Zn4AlGa3O10 (Fmm2) by LDA => electron effective mass m* 0.22 m0
monoclinic Cm₂Br₅ (P2₁/m) by r2SCAN+rVV10 => electron effective mass m* 25.00 m0